* Pb2SiC [R3m, No. 160], at 0.5 GPa: GAM electronic density of states near the Fermi level (within about 0.2 eV) 0.291 states/eV per atom
* Ti2Ni3Al [P4/mmm, No. 123], same cell size and shape as Ti2Ru3Al: AM05 electronic density of states near the Fermi level (within about 0.2 eV) 1.151 states/eV per atom
* Hf2Si [P-62m, No. 189]: DFT-r2SCAN electronic density of states near the Fermi level (within about 0.2 eV) 0.375 states/eV per atom
* Sr2ZnGa3Al4 [P-4m2, No. 115], same cell size and shape as La2ZnGa3Al4: r²SCAN+SOC electronic density of states near the Fermi level (within about 0.2 eV) 0.224 states/eV per atom
* GaS [Fm-3m, No. 225], same cell size and shape as GaSe: DFT-HSE06 electronic density of states near the Fermi level (within about 0.2 eV) 0.435 states/eV per atom, average v_F 8.269 10⁵ m/s, elastic stiffness coefficient c11 -13.37 GPa, elastic stiffness coefficient c12 63.23 GPa, elastic stiffness coefficient c44 28.84 GPa
* L12 TiCo3 [Pm-3m, No. 221]: LDA+SOC electronic density of states near the Fermi level (within about 0.2 eV) 1.449 states/eV per atom, maximum local spin moment 0.137 μB, largest orbital moment magnitude on any atom 0.010 μB
* La2Rh [R-3m], (11-20) surface, 8.5 Å film: optPBE-vdW electronic density of states near the Fermi level (within about 0.2 eV) 1.170 states/eV per atom
* (110)-oriented ordered Sr0.5Ca1.5Zn surface [P4mm, No. 99], 5.3 Å thick film: DFT-HSE06 (remark: doubtful) electronic density of states near the Fermi level (within about 0.2 eV) 0.903 states/eV per atom
* Cr4Ru [I4/m], -2% biaxial strain in the (001) plane: DFT-PBEsol electronic density of states near the Fermi level (within about 0.2 eV) 1.124 states/eV per atom, strain energy 15.45 meV per atom, average in-plane stress (tensile positive) -10.75 GPa
* delafossite PdCoO2 [R-3m, No. 166], sheared by +2.4% between the [1-100] and [0001] axes: N12 electronic density of states near the Fermi level (within about 0.2 eV) 0.195 states/eV per atom, average v_F 4.373 10⁵ m/s, strain energy 1.021 meV per atom, tangential stress 1.428 GPa
* BaZnCu [P-6m2], on the lattice of BaAuCu: DFT-HSE06 electronic density of states near the Fermi level (within about 0.2 eV) 0.560 states/eV per atom, average v_F 6.164 10⁵ m/s
* Zr3Sc2Zn [P4/mmm, No. 123]: DFT-PBEsol electronic density of states near the Fermi level (within about 0.2 eV) 1.131 states/eV per atom
* Sc3ZnAl3Si2 [P-62m]: DFT-PBEsol electronic density of states near the Fermi level (within about 0.2 eV) 0.532 states/eV per atom, Hill-averaged shear modulus G_H 63.85 GPa, Young's modulus (Voigt–Reuss–Hill average) 158.0 GPa, elastic stiffness coefficient c11 176.6 GPa, elastic stiffness coefficient c12 64.65 GPa, elastic stiffness coefficient c13 63.52 GPa
* (010)-oriented Ca3Mg2In3 surface [Immm, No. 71], 4.9 Å thick film: HSE12s (remark: doubtful) electronic density of states near the Fermi level (within about 0.2 eV) 0.344 states/eV per atom
* Ag4Al [Immm, No. 71]: DFT (LDA) electronic density of states near the Fermi level (within about 0.2 eV) 0.252 states/eV per atom
* Hf2IrCo3 [R-3m, No. 166]: HISS electronic density of states near the Fermi level (within about 0.2 eV) 0.473 states/eV per atom, spin polarization P close to the Fermi level -19.04 %, maximum local spin moment 1.894 μB
* (001)-oriented beta-LiSn surface, 4.3 Å thick film: optB88-vdW electronic density of states near the Fermi level (within about 0.2 eV) 0.621 states/eV per atom
* RuCuCo [Pmm2, No. 25]: DFT-r2SCAN electronic density of states near the Fermi level (within about 0.2 eV) 0.808 states/eV per atom, spin polarization P close to the Fermi level -42.26 %, maximum local spin moment 2.017 μB
* Mn3Al2Si [Cmmm, No. 65]: DFT-r2SCAN electronic density of states near the Fermi level (within about 0.2 eV) 0.419 states/eV per atom, spin polarization P close to the Fermi level -33.16 %, Hill-averaged shear modulus G_H 98.68 GPa, Young's modulus (Voigt–Reuss–Hill average) 239.9 GPa, maximum local spin moment 2.657 μB, VRH Poisson's ratio 0.216
* Mn3ZnGe2 [P6/mmm]: DFT-r2SCAN electronic density of states near the Fermi level (within about 0.2 eV) 0.400 states/eV per atom, spin polarization P close to the Fermi level -4.26 %, maximum local spin moment 2.990 μB
* HgSnSTe [P4/mmm, No. 123], at 2 GPa: DFT-PBEsol electronic density of states near the Fermi level (within about 0.2 eV) 0.245 states/eV per atom, average v_F 8.289 10⁵ m/s
* Sc4C2SSe [P-6m2]: DFT-r2SCAN electronic density of states near the Fermi level (within about 0.2 eV) 0.051 states/eV per atom
* Sc2FeAlC [P4/mmm, No. 123], at 12 GPa: DFT-r2SCAN electronic density of states near the Fermi level (within about 0.2 eV) 0.447 states/eV per atom
* (110)-oriented La2YNi surface [P4mm, No. 99], 7.4 Å thick film: r²SCAN+rVV10 electronic density of states near the Fermi level (within about 0.2 eV) 1.282 states/eV per atom
* (10-11)-oriented IrRhPd surface [P-3m1, No. 164], 9.2 Å thick film: TM electronic density of states near the Fermi level (within about 0.2 eV) 1.446 states/eV per atom
* (11-20)-oriented RbWCl6 surface [R-3m, No. 166], 4.7 Å thick film: DFT-r2SCAN electronic density of states near the Fermi level (within about 0.2 eV) 1.648 states/eV per atom
* TiCo2Al2 [I4/mmm, No. 139], at 4 GPa: PBEsol+SOC electronic density of states near the Fermi level (within about 0.2 eV) 0.858 states/eV per atom, maximum local spin moment 1.250 μB, largest orbital moment magnitude on any atom 0.043 μB
* AgNi [Pm-3m, No. 221]: r²SCAN+SOC electronic density of states near the Fermi level (within about 0.2 eV) 1.239 states/eV per atom, maximum local spin moment 0.378 μB, largest orbital moment magnitude on any atom 0.048 μB
* Sr6CuN [C2/m, No. 12]: r²SCAN+D3(BJ) electronic density of states near the Fermi level (within about 0.2 eV) 0.716 states/eV per atom
* Cd4ZnGa [P4/mmm, No. 123]: DFT (LDA) electronic density of states near the Fermi level (within about 0.2 eV) 0.322 states/eV per atom
* SrCuAsF [P4/nmm, No. 129]: r²SCAN+D3(BJ)-ATM electronic density of states near the Fermi level (within about 0.2 eV) 0.352 states/eV per atom
* LaCu2Ni3 [P6/mmm]: DFT-PBEsol electronic density of states near the Fermi level (within about 0.2 eV) 0.584 states/eV per atom